First-principles data

compound; symmetry; theory; remark; result
TiPt5Mg3Sr3O18; C2, #5; r²SCAN; -; total spin moment per formula unit 0.00 μB
CaGa4; I4/mmm; r2SCAN+rVV10; -; total spin moment 0.00 μB per formula unit
Al2H4BC2P2O8(PO4); P-1, #2; HSE06; -; total spin moment 0.00 μB per formula unit
HfFe6Si6; P6/mmm; PBE; not the ground state; net magnetic moment 7.41 μB per formula unit